First-principles data

Calculations on CoSi3/amorphous HfO2 with r2SCAN with HSE06 band edges (remark: a learned potential made the glass; doubtful) yield an EF − Ev at the interface of 4.03 eV.

Calculations on Pt3Hf/amorphous SiO2 with r2SCAN with HSE06 band edges (remark: a learned potential made the glass; doubtful) yield an EF − Ev at the interface of 4.552 eV.

Calculations on crystalline W3MoN4 on amorphous Al2O3 with 7 O/nm² between them with r2SCAN with HSE06 band edges (remark: a learned potential made the glass; doubtful) yield an EF − Ev at the interface of 3.416 eV.

With r2SCAN with HSE06 band edges, we obtain for Ti3Hf/amorphous ZrO2 (remark: a learned potential made the glass; doubtful) an EF − Ev at the interface of 4.177 eV.

With r2SCAN+rVV10 with HSE06 band edges, we obtain for the TiC(100)/Bi2Se3 monolayer junction (remark: this method failed a lab check: a barrier's change between two contacts, against spectra) an EF − Ev at the interface of 1.635 eV.

Calculations on W3Nb on amorphous SiO2 with r2SCAN with HSE06 band edges (remark: a learned potential made the glass; doubtful) yield an EF − Ev at the interface of 5.053 eV.

Calculations on crystalline Hf3NbC4/amorphous Al2O3, interfacial oxygen 2 nm⁻² with r2SCAN with HSE06 band edges (remark: a learned potential made the glass; doubtful) yield an EF − Ev at the interface of 2.901 eV.

With r2SCAN with HSE06 band edges, we obtain for HfTi on amorphous HfSiO4 (remark: a learned potential made the glass; doubtful) an EF − Ev at the interface of 4.743 eV.

Calculations on crystalline VWN2/amorphous HfO2, interfacial oxygen 2 nm⁻² with r2SCAN with HSE06 band edges (remark: a learned potential made the glass; doubtful) yield an EF − Ev at the interface of 3.70 eV.

Calculations on the 4H-SiC/amorphous B0.7Ca0.3O1.35 interface with r2SCAN with hybrid band edges (remark: a learned potential made the glass) yield a valence band offset (barrier for holes) of 3.42 eV.

With r2SCAN with HSE06 band edges, we obtain for crystalline Rh3Pt/amorphous Al2O3, interfacial oxygen 2 nm⁻² (remark: a learned potential made the glass; doubtful) an EF − Ev at the interface of 2.944 eV.

With r2SCAN with hybrid band edges, we obtain for the GaN/amorphous GaN0.27O1.09 interface (remark: a learned potential made the glass) a valence band offset (barrier for holes) of 0.302 eV.

Calculations on crystalline MoTiN2/amorphous Al2O3, interfacial oxygen 4.5 nm⁻² with r2SCAN with HSE06 band edges (remark: a learned potential made the glass; doubtful) yield an EF − Ev at the interface of 2.65 eV.

Calculations on amorphous Ho2O3 on GaN with r2SCAN with hybrid band edges (remark: a learned potential made the glass; 4f levels left out) yield a valence band offset (barrier for holes) of 1.206 eV.

With r2SCAN+rVV10 with HSE06 band edges, we obtain for the orthorhombic RuB2(110)/tetragonal Pb2ZrTiO6(100) [perovskite (110)] contact (remark: this method failed a lab check: a barrier's change between two metals on one substrate) an EF − Ev at the interface of 2.39 eV.

With r2SCAN with HSE06 band edges, we obtain for crystalline Ti3MoC4/amorphous HfO2, interfacial oxygen 2 nm⁻² (remark: a learned potential made the glass; doubtful) an EF − Ev at the interface of 2.715 eV.